Calculated properties

1. trigonal CoAg (space group P-3m1, no. 164): DFT-r2SCAN unit cell volume 56.66 Å³, number of atoms in the cell 4, volume per atom 14.17 Å³
2. cubic WCo2Si (space group Fm-3m, no. 225): DFT-PBEsol unit cell volume (16 atoms) 189.9 Å³
3. rhombohedral Sc3Ir9B4 (space group R-3m, no. 166): DFT-PBE unit cell volume (hexagonal axes) 676.3 Å³, number of atoms in the cell 48
4. CdAs2 (space group Pna21): PET-OMAD-S (machine-learned potential) unit cell volume (Z = 4) 324.7 Å³
5. cubic ZrCu3S4 (space group P-43m, no. 215): MACE-MPA-0 (machine-learned potential) unit cell volume 172.8 Å³, number of formula units Z 1, volume per atom 21.60 Å³
6. Sr3Ta6Si4O26 (space group P-62m): DFT-HSE06 unit cell volume (39 atoms) 530.8 Å³
7. tetragonal Cr3Mn4 (space group I4/mmm, no. 139): MEAM (force field) unit cell volume 171.4 Å³, number of atoms in the cell 14, volume per atom 12.24 Å³
8. In4GaSb5 (space group I-4): vdW-DF-C09 unit cell volume 680.8 Å³, number of atoms in the cell 20
9. cubic VMnFeMg (space group F-43m, no. 216): r2SCAN+rVV10 (remark: doubtful) unit cell volume 235.0 Å³, number of formula units Z 4, volume per atom 14.68 Å³
10. monoclinic CaLaCrVO6 (space group Pc, no. 7): DFT-r2SCAN unit cell volume 225.2 Å³, number of atoms in the cell 20
11. rhombohedral TiFeO3 (space group R3m, no. 160): SevenNet-0 (machine-learned potential) unit cell volume (hexagonal axes, Z = 3) 237.6 Å³
12. MgVSe2 (space group C2/m): MS-PBEl unit cell volume (Z = 2) 159.5 Å³
13. trigonal SnSi5 (space group P3m1, no. 156): DFT (LDA) unit cell volume (6 atoms) 131.2 Å³
14. EuCaTi2O6 (space group P4/mmm): MACE-MPA-0 (machine-learned potential) unit cell volume 120.3 Å³, number of atoms in the cell 10
15. triclinic Ca3Mn2Ir2O12 (space group P1, no. 1): r2SCAN+U unit cell volume (Z = 1) 214.1 Å³, volume per atom 11.27 Å³
16. t-hafnia: RPBE unit cell volume (Z = 2) 69.73 Å³
17. hexagonal HfCu2Al (space group P6_3/mmc, no. 194): SevenNet-0 (machine-learned potential) unit cell volume 123.5 Å³, number of formula units Z 2
18. tetragonal Gd2NiAl4Si2 (space group I4/mmm, no. 139): PET-OMat-S (machine-learned potential) unit cell volume 330.0 Å³, number of atoms in the cell 18
19. BaSrYVO6 (space group I-4): DFT-HSE06 unit cell volume (20 atoms) 270.5 Å³, volume per atom 13.53 Å³
20. tetragonal MnPd14Sb (space group P4/mmm, no. 123): DFT-r2SCAN unit cell volume 243.0 Å³, number of formula units Z 1
21. tetragonal YPdSi (space group P4/nmm, no. 129): DFT-r2SCAN unit cell volume (Z = 2) 117.1 Å³, volume per atom 19.51 Å³
22. rhombohedral Tb2SeS (space group R-3m, no. 166): DFT-r2SCAN unit cell volume (hexagonal axes) 272.0 Å³, number of formula units Z 3
23. LaSc2Ga4 (space group Immm): DFT-r2SCAN unit cell volume (Z = 2) 304.6 Å³
24. tetragonal CsRbLi2Se2 (space group P4mm, no. 99): OFR2 unit cell volume 161.8 Å³, number of formula units Z 1